| Formula | Symmetry | Theory | D(EF) [per eV per atom] |
|---|---|---|---|
| Sc2ZrGa | No. 123 | r2SCAN meta-GGA | 0.78 |
| Sr2CuAg4Al5 | Amm2 | r2SCAN meta-GGA | 0.30 |
| TiFe4Ga3 | Pmmm | r2SCAN meta-GGA | 0.46 |
| La3GaN | No. 74 | r2SCAN+rVV10 | 0.47 |
| SrNiPt2Ga4 | No. 166 | r2SCAN meta-GGA | 0.31 |
| MnPd4Au4 | No. 139 | r2SCAN meta-GGA | 0.32 |
| CuAu2Zn | I-4m2 | r2SCAN meta-GGA | 0.28 |
| ScGe2 | Cmcm | r2SCAN meta-GGA | 0.37 |
| Ba3LaPt2O9 | No. 15 | r2SCAN meta-GGA | 0.40 |
| Ti4AuC2Bi | P-6m2 | r2SCAN meta-GGA | 0.60 |
| Fe2Pd9Sn | P4/mmm | r2SCAN meta-GGA | 0.46 |
| Pd2GeSi | No. 31 | r2SCAN meta-GGA | 0.25 |
| Y2Rh5Al2Sn | No. 127 | r2SCAN meta-GGA | 0.15 |
| Zr2ZnAs | No. 38 | r2SCAN meta-GGA | 0.55 |
| LaCu2Au10 | Fmmm | r2SCAN meta-GGA | 0.31 |
| Co3Ni4Rh | No. 12 | r2SCAN meta-GGA | 0.95 |